- Ti4CoSn (space group P4/mcc), In on the Sn site, site fraction 1/4: SCAN+rVV10 (remark: doubtful: it includes the strain energy of another functional's geometry) substitution energy 0.43 eV
- Ti8CN4 (space group P-4m2), Nb on the Ti site (site 4 of 4), site fraction 1/16: SCAN+rVV10 (remark: doubtful: it includes the strain energy of another functional's geometry) substitution energy 0.74 eV
- Sr3GeO5 (space group I4/mcm), Sn on the Ge site, site fraction 1/4: r2SCAN+D3(BJ)-ATM substitution energy 2.29 eV
- WMo2Al (space group P42/mmc), Ta substituting for W, 1 in 8: DFT-HSE06 substitution energy -0.37 eV
- Pd20Te7 (space group R-3), Cu substituting for Pd (site 3 of 4), 1 in 20: DFT-PBEsol substitution energy 0.53 eV
- ZrTiMo2Si4 (space group Pmm2), Ta on the Zr site, site fraction 1/4: BEEF-vdW substitution energy 0.11 eV
- Co2HfSi2 (space group I4/mmm), Bi on the Si site, site fraction 1/10: mBEEF (remark: doubtful: it includes the strain energy of another functional's geometry) substitution energy 3.87 eV
- Zr6AuSn (space group Pm-3), Bi on the Sn site, site fraction 1/4: DFT-PBEsol substitution energy 0.66 eV
- KGa3 (space group F222), Pb substituting for Ga (6-fold site), 1 in 18: DFT (LDA) (remark: doubtful: it includes the strain energy of another functional's geometry) substitution energy 0.89 eV
- CdAs2 (space group I4122), Ta substituting for Cd, 1 in 8: MACE-MPA-0 (machine-learned potential) substitution energy 1.85 eV
- MgZnSSe (space group Cm), Li on the Zn site (site 1 of 3), site fraction 1/9: DFT-r2SCAN substitution energy 0.57 eV
- InAl2As3 (space group Cc), Pb on the In site, site fraction 1/8: PET-OMat-S (machine-learned potential) substitution energy 1.09 eV
- famatinite-type Cu3AsSe4, Cl on the Se site, site fraction 1/16: DFT-r2SCAN substitution energy -0.79 eV
- RuPtNi2Si8 (space group P-1), Co substituting for Ni, 1 in 6: DFT-PBEsol substitution energy -0.51 eV
- Y5Ni2Te (space group Fmmm), Se substituting for Te, 1 in 4: SevenNet-0 (machine-learned potential) substitution energy -0.10 eV
- Ni3Ge2 (space group P2/c), Ga on the Ge site (6-fold site), site fraction 1/12: DFT-HSE06 substitution energy -0.26 eV